BiCoO3 (R-3) was studied in r2SCAN+rVV10, where its volume of the conventional unit cell (hexagonal axes) equals 413.7 Å³ and its number of formula units Z equals 6.
Within r2SCAN+rVV10, Bi3GaSe6 (R3m, #160) is found to have a volume of the conventional unit cell (hexagonal axes) of 814.2 Å³ and a number of formula units Z of 3.
K4CdBi2 (R-3m, #166) was studied in r2SCAN+rVV10, where its volume of the conventional unit cell (hexagonal axes, Z = 3) equals 962.4 Å³.
Within PET-OMat-S (machine-learned potential), W2Ge (Ibam, #72) is found to have a volume of the conventional unit cell of 187.3 Å³ and a number of formula units Z of 4.
Sr2WO5 (C2/c) was studied in GAM (remark: doubtful), where its volume of the conventional unit cell (Z = 4) equals 494.8 Å³ and its volume per atom equals 15.46 Å³.
Within r2SCAN+D3(BJ)-ATM, Al4GaN5 (Immm, #71) is found to have a volume of the conventional unit cell (20 atoms) of 168.2 Å³ and a volume per atom of 8.409 Å³.
Within r2SCAN, ZrMo2O8 (Pmn21, #31) is found to have a volume of the conventional unit cell of 398.9 Å³, a number of formula units Z of 2 and a volume per atom of 18.13 Å³.
Within EAM (force field), Ta10AgAu (C2/m) (remark: doubtful: it relaxed to a cell whose proportions differ from the given one's by over 8%) is found to have a volume of the conventional unit cell of 437.4 Å³ and a number of atoms in the cell of 24.
MnFe7 (Fm-3m) was studied in r2SCAN, where its volume of the conventional unit cell equals 398.8 Å³, its number of atoms in the cell equals 32 and its volume per atom equals 12.46 Å³.
In4BiS3 (I4/mmm) was studied in PET-OMAD-S (machine-learned potential), where its volume of the conventional unit cell equals 382.4 Å³, its number of formula units Z equals 2 and its volume per atom equals 23.90 Å³.
CdSnSe (P3m1, #156) was studied in MACE-MPA-0 (machine-learned potential), where its volume of the conventional unit cell equals 81.79 Å³, its number of atoms in the cell equals 3 and its volume per atom equals 27.26 Å³.
Within r2SCAN+rVV10, C17H12N2 (P-1) is found to have a volume of the conventional unit cell (62 atoms) of 606.4 Å³.